Calculated properties

Sn2PtS2Se4 in P3m1, trigonal; r2SCAN+rVV10; calculated largest Eg near the Fermi energy 0.374 eV; calculated E_LUMO − E_HOMO 0.374 eV
NdCr19O48 in R3, rhombohedral; r2SCAN+U; formation energy from the elements -1.9 eV atom⁻¹